First-principles data

Compound & Space group & Case & Functional & Remark & Result \\
\hline
triclinic B₄K₂O₇ & P-1, No. 2 & - & r²SCAN shifted to the HSE06 gap & - & refractive index at 589 nm (nearly perpendicular to the ac plane) 1.54; refractive index at 589 nm (at 12° from a) 1.55; refractive index at 589 nm (nearly perpendicular to the ab plane) 1.57 \\
orthorhombic MgO₃Zn₂ & Imm2, No. 44 & v_O defect, Wyck. 4d, x/a = 0, y/b = 0.17, z/c = 0.75 & r²SCAN with HSE06 band edges & further charges may be stable & transition level above valence band (+2/0) 1.71 eV; transition level below conduction band (+2/0) 1.49 eV \\
CuAu-ordered CuAlSe2 & P-4m2 & - & r²SCAN and r²SCAN+rVV10 & - & highest polar longitudinal frequency 388 cm-1 \\
RhBO3 & R-3c & holes & r²SCAN + SOC & The undoped crystal's own electrons and holes change the coefficient by 10 μV/K or more up to 10¹⁸ per cm³ at 900 K, and the second set's often at heavier doping and lower temperature too. Those values hang on the gap, and on giving electrons and holes the same relaxation time. r2SCAN usually makes a gap too narrow. HSE06 gives these bands a gap of 3.13 eV & Seebeck coefficient at 300 K (doping 1e+18 per cm³) 824 μV/K; Seebeck coefficient at 300 K (doping 1e+19 per cm³) 625 μV/K; Seebeck coefficient at 300 K (doping 1e+20 per cm³) 427 μV/K; Seebeck coefficient at 300 K (doping 1e+21 per cm³) 229 μV/K \\
orthorhombic HO₃Sb & Fdd2, No. 43 & - & r²SCAN & - & electrons per atom (filled shells, Sb 5s) 0.7; band centre from the valence band top (filled shells, Sb 5s) -8.56 eV; electrons per atom (filled shells, Sb 5p) 1.1; band centre from the valence band top (filled shells, Sb 5p) -5.04 eV; electrons per atom (filled shells, O 2p) 5.1; band centre from the valence band top (filled shells, O 2p) -2.65 eV \\
trigonal C₃NbTa₃W₂ & P3m1, No. 156 & - & GGA-PBEsol & - & density of states within about 0.2 eV of the Fermi level 0.350 states/eV per atom; shear modulus (Hill average) 155.0 GPa; Young's modulus (Hill average) 393.3 GPa; elastic constant C11 512.9 GPa; elastic constant C12 155.0 GPa; elastic constant C13 174.2 GPa \\
trigonal CaN₂Zn₂ & P-3m1, No. 164 & neutral v_N defect & r²SCAN & - & change of the net moment by a vacancy 0.00 μB \\
monoclinic Al₂Ba₃Zn₄ & C2/m, No. 12 & - & r²SCAN & - & plasma frequency 3.04 eV; rms Fermi velocity 4.15 ×10⁵ m/s; resistivity times mean free path 23.5 ×10⁻¹⁶ Ω m²; lowest plasma frequency 1.93 eV; highest plasma frequency 3.92 eV; resistivity times mean free path along best axis 14.8 ×10⁻¹⁶ Ω m² \\
ScWN3 & R3c & holes & HSE06 + SOC & - & Seebeck coefficient at 900 K (doping 1e+18 per cm³) 868 μV/K; Seebeck coefficient at 900 K (doping 1e+19 per cm³) 670 μV/K; Seebeck coefficient at 900 K (doping 1e+20 per cm³) 472 μV/K; Seebeck coefficient at 900 K (doping 1e+21 per cm³) 273 μV/K \\
monoclinic CNRu₂W₂ & Pm, No. 6 & - & r²SCAN+SOC & - & density of states within about 0.2 eV of the Fermi level 0.466 states/eV per atom \\
cubic FeSSe & P2₁3, No. 198 & - & r²SCAN shifted to the HSE06 gap & - & refractive index at long wavelengths 3.59; electronic permittivity 12.9; refractive index at 589 nm 4.09; onset of direct absorption at 1 per μm 2.27 eV; theoretical onset above band gap 0.43 eV; onset of direct absorption at 10 per μm 2.74 eV \\
P4/nmm HfSiS(001)/Fm-3m LiCl(100) stack, coincidence cell 2 & - & - & r²SCAN+rVV10 & this method failed a lab check: work of separation & work of separation 0.230 J/m² \\
rhombohedral O₆PbSn₂Sr & R3, No. 146 & ε_[0001] = -0.8%, uniaxial & r²SCAN & - & volume 15 Å³/atom \\
cubic MgOSr₃ & Pm-3m, No. 221 & - & r²SCAN+rVV10 & - & formation energy -1.2 eV/atom \\
tetragonal CuLa₂Pd₄Zn₃ & P-4m2, No. 115 & - & r²SCAN & - & interband ε2 (3 eV) 11; interband ε2 (5 eV) 4.6 \\
rhombohedral CHf₂N₃Zr₂ & R-3m, No. 166 & - & GGA-PBEsol & - & volume 12 Å³/atom \\
triclinic C₁₂H₂₂N₆O₁₀ & P-1, No. 2 & - & r²SCAN+rVV10 & - & bulk over shear modulus 2.61; longitudinal sound speed 3.70 km/s; transverse sound speed 1.87 km/s; mean sound speed 2.09 km/s; Debye temperature 304 K; minimum lattice thermal conductivity 0.98 W/(m K) \\
Pnnm PtO₂(010)/Fd-3m Si(110) stack & - & - & r²SCAN+rVV10 & - & work of separation 4.76 J/m²; shortest distance across 1.63 Å; interface dipole 2.73 eV \\
tetragonal GaTi₂Zn & P4/mmm, No. 123 & - & r²SCAN+SOC & - & volume 15 Å³/atom \\
monoclinic GaKNpO₅ & C2/c, No. 15 & - & r²SCAN & - & magnetic moment 0.0 μB/atom \\
Y2BC & C2/m & - & r²SCAN+rVV10 & - & field gradient Vzz (B) -1.92 ×10²¹ V/m²; field gradient's asymmetry (B) 0.07; quadrupole coupling size (B) 1.89 MHz; highest NQR line (B) 0.945 MHz; field gradient Vzz (C) -2.14 ×10²¹ V/m²; field gradient's asymmetry (C) 0.01 \\
orthorhombic Lu₃O₇Ta & C222₁, No. 20 & Ti_Lu defect (7-fold site), sublattice concentration 1/12 & GGA-PBEsol & - & net spin moment of the cell 1 μB; largest spin moment on one atom 0.413 μB \\
monoclinic Ga₂O₃ScZr₆ & C2/m, No. 12 & - & BEEF-vdW & - & volume 17 Å³/atom \\
triclinic Al₂Cs₂O₉P₂ & P-1, No. 2 & T = 300 K & r²SCAN & - & lattice thermal conductivity within one 100 nm grain (c) 0.67 W/(m K) \\